Computed values

Formula	Symmetry	Theory	Result
Pd2AgRb3F9	#164	DFT (r2SCAN)	unit cell volume (15 atoms) 241.8 Å³
GeSiO4	I41md	DFT-PBEsol	unit cell volume 207.4 Å³; number of formula units Z 4
HfSeTe	#156	PBE+D3(BJ)	unit cell volume (3 atoms) 79.41 Å³
Al4CoMn3	#123	DFT (r2SCAN)	unit cell volume (8 atoms) 105.8 Å³
MgCdSe2	Cm	PET-OMat-S (machine-learned potential)	unit cell volume 680.6 Å³; number of atoms in the cell 24
AlCdAsTe	#160	hybrid DFT (HSE06)	unit cell volume (hexagonal axes) 339.4 Å³; number of formula units Z 3
NbTiHfB6	#187	DFT (r2SCAN)	unit cell volume 82.98 Å³; number of formula units Z 1
MgY2O4	Cmce	SevenNet-0+D3(BJ) (machine-learned potential)	unit cell volume (Z = 4) 346.9 Å³; volume per atom 12.39 Å³